Computed values

Compound  Space group  Theory  Result
AuCuTe  Cmcm  r2SCAN  conventional cell volume (12 atoms) 274.9 Å³
ThRhAs  Pnma  PBEsol  conventional cell volume 242.6 Å³; number of formula units Z 4; volume per atom 20.22 Å³
Pb2TiZrO6  P4mm  PBEsol  conventional cell volume (10 atoms) 134.2 Å³
(SeO2)(Cl2)2  Fdd2  r2SCAN+D4  conventional cell volume 1339 Å³; number of atoms in the cell 56; volume per atom 23.91 Å³
In3GaAl2P6  P3m1  GFN1-xTB (tight binding)  conventional cell volume 288.3 Å³; number of formula units Z 1
Rh2VSn  I4/mmm  r2SCAN  conventional cell volume (Z = 2) 121.8 Å³
HfTi3N4  C2/m  PBEsol  conventional cell volume (16 atoms) 158.0 Å³
LaRu2As2  I4/mmm  PET-OMAD-S (machine-learned potential)  conventional cell volume (Z = 2) 183.1 Å³
B2NP  P3m1  GFN1-xTB (tight binding)  conventional cell volume (4 atoms) 35.87 Å³; volume per atom 8.969 Å³
Sr2TiSnO6  I4/m  MACE-MPA-0 (machine-learned potential)  conventional cell volume 258.4 Å³; number of atoms in the cell 20
Cs2Hg3Te4  P42/mcm  r2SCAN  conventional cell volume 703.3 Å³; number of formula units Z 2; volume per atom 39.07 Å³
TlICl  R-3m  r2SCAN+rVV10  conventional cell volume (hexagonal axes, Z = 6) 778.1 Å³; volume per atom 43.23 Å³
Ni2CuIn3  Cmmm  r2SCAN+rVV10  conventional cell volume 205.9 Å³; number of formula units Z 2
NaGe2  P-3m1  PBEsol  conventional cell volume (3 atoms) 70.43 Å³
Ge2O3H2  R-3  r2SCAN+D3(BJ)  conventional cell volume (hexagonal axes, Z = 12) 1088 Å³
Sr2NbSnO6  I4/m  r2SCAN  conventional cell volume (Z = 2) 272.8 Å³; volume per atom 13.64 Å³
MoCuAl  Fmmm  PBEsol  conventional cell volume 335.3 Å³; number of formula units Z 8
Pb2LuTaO6 (lead lutetium tantalate)  R3  r2SCAN  conventional cell volume (hexagonal axes) 430.2 Å³; number of formula units Z 3
MgGa2Se2Te2  C2  r2SCAN+D3(BJ)  conventional cell volume (14 atoms) 398.2 Å³
YAg5Al2  I4/mmm  PBEsol  conventional cell volume (Z = 2) 283.7 Å³
RbH (rubidium hydride)  P63/mmc  optB88-vdW  conventional cell volume (Z = 2) 97.18 Å³
In2NSb  R3m  PBEsol  conventional cell volume (hexagonal axes, 12 atoms) 282.0 Å³; volume per atom 23.50 Å³
MgRhBi  Pnma  r2SCAN+rVV10  conventional cell volume (Z = 4) 249.5 Å³; volume per atom 20.79 Å³
Zn2PBr  I-42d  PBE0-1/3  conventional cell volume 381.1 Å³; number of formula units Z 4
K2AgVS4  Fddd  r2SCAN+D4  conventional cell volume (Z = 8) 1642 Å³
Zn3IrSn8  Pm-3m  MACE-MPA-0 (machine-learned potential)  conventional cell volume 294.9 Å³; number of formula units Z 1
CoNiAl2  P4/mmm  SevenNet-0 (machine-learned potential)  conventional cell volume 47.41 Å³; number of formula units Z 1; volume per atom 11.85 Å³
V2PdAg  P4/mmm  HSEsol  conventional cell volume 55.79 Å³; number of formula units Z 1
Al27As26N  P1  HSE06  conventional cell volume (54 atoms) 1203 Å³
MnGaAm2O6  P21/c  r2SCAN+U  conventional cell volume (20 atoms) 235.0 Å³; volume per atom 11.75 Å³
Heusler ZrPd2Al  Fm-3m  r2SCAN  conventional cell volume (Z = 4) 265.8 Å³; volume per atom 16.61 Å³
Li2PdTeO6  R3  r2SCAN  conventional cell volume (hexagonal axes) 324.6 Å³; number of formula units Z 3